Ca<sub>5</sub>Pt<sub>2</sub>Ga [I4/mcm, no. 140] / DFT (r2SCAN) / imaginary part of the interband dielectric function at 3 eV: 5.9 / imaginary part of the interband dielectric function at 5 eV: 4.2
CsNbB<sub>2</sub>O<sub>6</sub> [Pmn2<sub>1</sub>, no. 31], F substituting for O, Wyckoff site 2a, x = 0, y = 0.94, z = 0.39 / r2SCAN with HSE06 band edges (remark: further charges may be stable; Its formation energy is below zero at every Fermi level, so either the crystal takes up this defect in bulk, or a competing phase that would limit it isn't listed) / ε(+/0) − E<sub>v</sub>: 3.70 eV
MgB<sub>2</sub>O<sub>4</sub> [C2/c, no. 15], T = 600 K / DFT (r2SCAN) / frequency at 50% cumulative lattice thermal conductivity: 161 cm^-1 / frequency at 90% cumulative lattice thermal conductivity: 603 cm^-1
NaLiTe [Pnma] / r2SCAN+rVV10 / second-order elastic constant C<sub>44</sub>: 21.1 GPa / second-order elastic constant C<sub>55</sub>: 17.7 GPa / second-order elastic constant C<sub>66</sub>: 15.9 GPa
GeSi<sub>2</sub>As<sub>4</sub> [I-42m, no. 121] / DFT (r2SCAN) / frequency of the highest phonon mode: 433 cm^-1 / highest longitudinal-optic mode frequency at the Brillouin zone centre: 433 cm^-1 / ⟨ω<sub>ph</sub>⟩: 212 cm^-1 / T<sub>D</sub> derived from the average phonon frequency: 406 K / width of the largest phonon bandgap: 69 cm^-1 / energy of zero-point lattice vibrations: 39.4 meV per atom
LaFe<sub>2</sub>Ga<sub>2</sub>B [P4/mmm, no. 123] / DFT (r2SCAN) / σ<sub>abs</sub>/V for a small spherical nanoparticle in water at λ = 400–700 nm: 15 μm²/μm³ / σ<sub>abs</sub>/V for a small spherical nanoparticle in water at λ = 700–1350 nm: 6.0 μm²/μm³
C3H10HgI3N [P21/c] / r2SCAN+rVV10 / E<sub>f</sub>: -0.27 eV per atom
ZrTiAu<sub>2</sub>Ge<sub>4</sub> [P4mm, no. 99] / DFT (r2SCAN) / E<sub>f</sub>: -0.32 eV per atom
SrNiPt<sub>3</sub>S<sub>5</sub>O<sub>3</sub> [Cm, no. 8] / HISS / largest single-site spin moment (m<sub>max</sub>): 1.609 μB
KLiRhF<sub>5</sub> [C2/c, no. 15] / DFT (r2SCAN) / E<sub>f</sub>: -2.51 eV per atom
CaAl<sub>2</sub>As<sub>2</sub> [R-3m, no. 166] / DFT (PBEsol) / cell volume per atom: 22.9 A^3/atom
Ca<sub>2</sub>Pd<sub>4</sub>Ga<sub>3</sub>Si [P-4m2, no. 115] / DFT (r2SCAN) / G: 17.4 GPa / Young modulus: 49.1 GPa / Poisson's ratio ν: 0.41 / crystal density: 6.69 g/cm^3 / bulk modulus: 83.8 GPa / Ranganathan–Ostoja-Starzewski anisotropy index: 4.0
LiInTe<sub>2</sub> [P-3m1, no. 164], external pressure of 2 GPa / DFT (r2SCAN) / lowest ω<sub>opt</sub>(Γ) (< 0 if imaginary): 90.18 cm^-1
C15H11ClN2O3 [P-1] / r2SCAN with spin–orbit coupling / energy separation of the spin-split valence bands: 0.00 meV / valence-band spin-splitting coefficient α: 0.00 eV Å / conduction-electron spin splitting: 0.00 meV / conduction-band spin-splitting coefficient α: 0.00 eV Å
rhombohedral BaTiO<sub>3</sub> [R3m, no. 160], positive charge carriers (holes) / r2SCAN with spin–orbit coupling / thermopower at 900 K for a doping level of 1e+18 cm⁻³: 859 μV/K / thermopower at 900 K for a doping level of 1e+19 cm⁻³: 660 μV/K / thermopower at 900 K for a doping level of 1e+20 cm⁻³: 462 μV/K / thermopower at 900 K for a doping level of 1e+21 cm⁻³: 265 μV/K
Nd<sub>3</sub>FeO<sub>6</sub> [Cmc2<sub>1</sub>, no. 36], (1 3 1) surface plane / r2SCAN+U (remark: may be polar) / surface energy per unit area: 1.22 J/m2
AlNbO<sub>4</sub> [F-43m, no. 216] / DFT (PBEsol) / lowest ω<sub>opt</sub>(Γ) (< 0 if imaginary): 50.78 cm^-1 / direction-averaged optical dielectric constant: 2.318 / polarization-averaged long-wavelength refractive index: 1.523 / refractive index difference n<sub>e</sub> − n<sub>o</sub>: 0.000
B<sub>3</sub>GaP<sub>4</sub> [P3m1, no. 156] / hybrid DFT (HSE06) / lowest ω<sub>opt</sub>(Γ) (< 0 if imaginary): 97.45 cm^-1
In<sub>5</sub>B<sub>2</sub>NSb<sub>6</sub> [R3m, no. 160] / DFT (r2SCAN) / electronic density of states near the Fermi level (within about 0.4 eV): 0.184 states/eV per atom
Ni5Ir4Ga4 [I4/m] / DFT (r2SCAN) / resistivity–mean free path product along the worst axis: 20.9 ×10⁻¹⁶ Ω m² / spin polarization P of the electric current: 30 %
NaPt<sub>2</sub>S<sub>3</sub> [R-3m, no. 166], in the NaPt<sub>2</sub>Se<sub>3</sub> lattice / DFT (PBEsol) / calculated direct gap E<sub>g</sub>,dir: 1.021 eV
C<sub>8</sub>H<sub>10</sub>N<sub>2</sub>O<sub>3</sub> [Cc, no. 9] / r2SCAN+rVV10 / average Bader volume per C atom: 9.4 Å³ / average Bader volume per H atom: 6.2 Å³ / average Bader volume per O atom: 14.7 Å³ / average Bader volume per N atom: 13.2 Å³
Ag<sub>4</sub>Al<sub>3</sub>GaTe<sub>8</sub> [Cm, no. 8], -3% strain applied along the [001] axis / DFT (r2SCAN) / cell volume per atom: 30.7 A^3/atom
Hf<sub>2</sub>RhAu<sub>3</sub> [P4mm, no. 99], +0.5% strain applied along the [110] axis / DFT (LDA) / cell volume per atom: 17.1 A^3/atom